According to r²SCAN+rVV10, NbPdS3 (P2/m) (remark: the magnetic order is undecided) has a total spin moment of 0.09 μB/formula unit. At the DFT (PBEsol) level, V2ZrPd4Ge2Si2 (Immm) (remark: another spin order may be lower) shows a total spin moment of 2.61 μB/formula unit. At the r²SCAN+rVV10 level, ZrTe (P-6m2) shows a total spin moment of 0.00 μB/formula unit. According to DFT (r2SCAN), Nb2Co2Ir (P4/mbm) has a total spin moment of 0.00 μB/formula unit. According to DFT (r2SCAN), HfGaAlGe (I-4m2) has a total spin moment of 0.00 μB/formula unit. At the r²SCAN+rVV10 level, CsKI2F4 (C2/c) shows a total spin moment of 0.00 μB/formula unit. According to r²SCAN+rVV10, HgAl2O(BO3)2 (R32) has a total spin moment of 0.00 μB/formula unit. At the hybrid DFT (HSE06) level, ScAlTeO6 (P312) shows a total spin moment of 0.00 μB/formula unit. At the DFT (r2SCAN) level, RaCrTeO6 (C2) shows a total spin moment of 0.00 μB/formula unit. At the DFT (r2SCAN) level, MgRu30Zn4Si (P-1) shows a total spin moment of 0.00 μB/formula unit. At the DFT (r2SCAN) level, NaYMgF6 (P3) shows a total spin moment of 0.00 μB/formula unit. According to HISS, Ti3WAu2 (P4/mmm) (remark: doubtful; another spin order may be lower) has a total spin moment of 1.30 μB/formula unit. At the AM05 level, MgCr2O4 (Cmcm) (remark: in its own antiferromagnetic order) shows a total spin moment of 0.00 μB/formula unit. At the DFT (r2SCAN) level, CsKAu (Cmcm) shows a total spin moment of 0.00 μB/formula unit. According to DFT (r2SCAN), NiP3 (Im-3) has a total spin moment of 0.00 μB/formula unit. According to DFT (r2SCAN), Fe3Al8 (C2/c) has a total spin moment of 0.00 μB/formula unit.